DFT results

Compound & Symmetry & System & Method & Remark & Result \\
\hline
Mo$_3$WSe$_2$S$_6$ & P$\bar{6}$m2 & S-site vacancy (V$_{S}$), 2g site at (0, 0, 0.31) & r2SCAN+rVV10 with HSE06 band edges & - & acceptor level (0/−) above E$_v$ 0.85 eV; acceptor level (0/−) below E$_c$ 0.32 eV; double acceptor level (−/2−) above E$_v$ 1.00 eV; double acceptor level (−/2−) below E$_c$ 0.17 eV \\
Eu3VO6 & Cmc21 & - & r²SCAN & - & resistivity–mean free path product along the worst axis 346 ×10⁻¹⁶ Ω m²; spin polarization of the current 100 % \\
C$_6$H$_5$F$_4$NO$_3$S & P2$_1$/c & - & r2SCAN+rVV10 & - & magnitude of e²qQ/h at the S site 4.24 MHz; highest S NQR frequency 2.14 MHz \\
Ca2BiSb & R3m & (11-20) surface, 4.9 Å film & r²SCAN & - & surface energy per unit area 0.66 J/m² \\
C$_{20}$H$_{16}$N$_2$O$_8$ & P$\bar{1}$ & - & r2SCAN + SOC & - & valence-band spin splitting Δ$_v$ 0.00 meV; linear spin-splitting coefficient for holes 0.00 eV Å; CB spin splitting 0.00 meV; spin-splitting strength α in the conduction band 0.00 eV Å \\
TiHfPb$_2$O$_6$ & I4mm & - & r²SCAN & with spin-orbit coupling & formation energy ΔE$_{cp}$ relative to the most competing phases 35 meV/atom \\
WZnCa$_2$N$_4$ & Pmn2$_1$ & free carriers (electrons) & HSE06 + SOC & - & absolute Seebeck coefficient S(T = 600 K) at doping level N = 1e+18 cm⁻³ -675 uV/K; absolute Seebeck coefficient S(T = 600 K) at doping level N = 1e+19 cm⁻³ -476 uV/K; absolute Seebeck coefficient S(T = 600 K) at doping level N = 1e+20 cm⁻³ -278 uV/K; absolute Seebeck coefficient S(T = 600 K) at doping level N = 1e+21 cm⁻³ -90 uV/K \\
MoRh5 & Cmmm & - & r²SCAN & - & a-axis length 3.825 Å; unit-cell edge length b 11.38 Å; unit cell dimension c 3.848 Å; theoretical density 12.10 g/cm3; mean distance to the closest neighbouring atom 2.658 Å \\
Y$_2$BaS$_4$(100) slab & Pnma & top layer Ba, then S, from the bulk band edges & r2SCAN+rVV10 & - & E$_{vac}$ − E$_{VBM}$ 4.54 eV \\
pyrophyllite dehydroxylate (Al$_2$Si$_4$O$_{11}$) & - & holes in the valence band & HSE06 + SOC & The holes are so heavy that they may hop rather than move in bands, which the calculation assumes & peak relaxation-time-normalized power factor at 300 K 5.4 ×10¹⁰ W/(m K² s); peak relaxation-time-normalized power factor at 600 K 4.7 ×10¹⁰ W/(m K² s); peak relaxation-time-normalized power factor at 900 K 3.6 ×10¹⁰ W/(m K² s) \\
SnPb$_3$S$_4$ & Amm2 & (001)-plane biaxial strain: +1.6% & optB86b-vdW & - & calculated E$_g$ (direct) 0.929 eV \\
LaMgPdCu & R3m & - & r²SCAN & - & La 5d partial density of states at the Fermi level per eV per La atom 1.01; La 4f partial density of states at the Fermi level per eV per La atom 0.098; Pd 4d partial density of states at the Fermi level per eV per Pd atom 0.12; Cu 3d partial density of states at the Fermi level per eV per Cu atom 0.059 \\